DFT results

YIr2B2(001) surface in No. 70, top layer YB2, then 2 Ir / DFT (r2SCAN) / E_vac − EF 3.44 eV
Mg2TiRh5B2(210) surface in No. 127, top layer Mg, then Mg and TiRh3 / DFT (r2SCAN) / E_vac − EF 3.95 eV
alpha-La3Al11(011) surface, top layer a half layer of Al, then Al and La / DFT (r2SCAN) / E_vac − EF 3.87 eV